Calculations on Ho3GaTe2 (C2/m, No. 12) (temperature: 300) with Boltzmann equation in r2SCAN+rVV10 (remark: without scattering by electrons; metallic, and in good metals electrons carry most of the heat; the lattice part leaves out scattering by electrons, so may be too high) yield an average κ_L at room temperature (BTE, r2SCAN) of 9.45 W/m·K, a smallest principal value of the lattice thermal conductivity tensor at room temperature from r²SCAN with van der Waals interactions of 8.78 W/m·K and a lattice thermal conductivity anisotropy κ_max/κ_min at room temperature (dispersion-corrected r2SCAN) of 1.17.
Calculations on Zr3SnO8 (P1, No. 1) (temperature: 300) with Boltzmann equation in r2SCAN yield an average κ_L at room temperature (BTE, r2SCAN) of 6.77 W/m·K, a r2SCAN phonon thermal conductivity κ_ph in the direction of poorest heat conduction at room temperature of 6.10 W/m·K, a κ_L,max/κ_L,min at room temperature (r2SCAN, BTE) of 1.24, a mean phonon Γ/ω at room temperature (r2SCAN BTE) of 1.80 % and a ratio of coherence conductivity κ_c to total lattice thermal conductivity κ_L at room temperature (BTE with the r2SCAN functional) of 6.00 %.
With Boltzmann equation in r2SCAN, we obtain for Gd3CuO6 (P-1) (temperature: 300) (remark: without scattering by spins) an average κ_L at room temperature (BTE, r2SCAN) of 3.30 W/m·K, a r2SCAN phonon thermal conductivity κ_ph in the direction of poorest heat conduction at room temperature of 2.76 W/m·K and a κ_L,max/κ_L,min at room temperature (r2SCAN, BTE) of 1.32.
Calculations on NaTmO2 (R-3m) (temperature: 300) with Boltzmann equation in r2SCAN yield an average κ_L at room temperature (BTE, r2SCAN) of 11.11 W/m·K, a r2SCAN phonon thermal conductivity κ_ph in the direction of poorest heat conduction at room temperature of 4.90 W/m·K, a κ_L,max/κ_L,min at room temperature (r2SCAN, BTE) of 2.91, a mean phonon Γ/ω at room temperature (r2SCAN BTE) of 2.28 % and a ratio of coherence conductivity κ_c to total lattice thermal conductivity κ_L at room temperature (BTE with the r2SCAN functional) of 1.58 %.
Calculations on CsAuSiTe3 (P213, No. 198) (temperature: 300) with Boltzmann equation in r2SCAN+rVV10 yield an average κ_L at room temperature (BTE, r2SCAN) of 0.21 W/m·K, a worst-direction phonon thermal conductivity k_ph at room temperature (Boltzmann transport, r2SCAN) of 0.21 W/m·K, a κ_L,max/κ_L,min at room temperature (r2SCAN, BTE) of 1.00, a mean fractional phonon linewidth ⟨Γ/ω⟩ at room temperature from vdW-corrected r²SCAN of 4.2 % and a relative coherence contribution to the lattice thermal conductivity at room temperature (dispersion-corrected r2SCAN) of 51 %.
Calculations on Cd3Zn13O16 (Pmm2) (temperature: 300) with Boltzmann equation in r2SCAN yield an average κ_L at room temperature (BTE, r2SCAN) of 8.73 W/m·K, a worst-direction phonon thermal conductivity k_ph at room temperature (Boltzmann transport, r2SCAN) of 4.49 W/m·K, a κ_L,max/κ_L,min at room temperature (r2SCAN, BTE) of 2.83, a mean phonon Γ/ω at room temperature (r2SCAN BTE) of 1.12 % and a ratio of coherence conductivity κ_c to total lattice thermal conductivity κ_L at room temperature (BTE with the r2SCAN functional) of 6.39 %.
With Boltzmann equation in r2SCAN, we obtain for MgSb2O4 (P42/mbc, No. 135) (temperature: 300) an average κ_L at room temperature (BTE, r2SCAN) of 4.51 W/m·K, a worst-direction phonon thermal conductivity k_ph at room temperature (Boltzmann transport, r2SCAN) of 3.54 W/m·K, a κ_L,max/κ_L,min at room temperature (r2SCAN, BTE) of 1.82, a mean phonon Γ/ω at room temperature (r2SCAN BTE) of 1.71 % and a ratio of coherence conductivity κ_c to total lattice thermal conductivity κ_L at room temperature (BTE with the r2SCAN functional) of 6.65 %.
Calculations on wurtz-stannite Cu2CdSiS4 (temperature: 300) with Boltzmann equation in r2SCAN yield an average κ_L at room temperature (BTE, r2SCAN) of 3.96 W/m·K, a worst-direction phonon thermal conductivity k_ph at room temperature (Boltzmann transport, r2SCAN) of 3.39 W/m·K, a κ_L,max/κ_L,min at room temperature (r2SCAN, BTE) of 1.31, a mean phonon Γ/ω at room temperature (r2SCAN BTE) of 3.00 % and a ratio of coherence conductivity κ_c to total lattice thermal conductivity κ_L at room temperature (BTE with the r2SCAN functional) of 4.00 %.